[DFT-r2SCAN] Pd5SbAs [P4/mmm]: interband ε2 (0.5 eV) = 48, interband ε2 (0.75 eV) = 26, interband ε2 (1 eV) = 23, interband ε2 (1.25 eV) = 21, interband ε2 (1.5 eV) = 21, interband ε2 (2 eV) = 20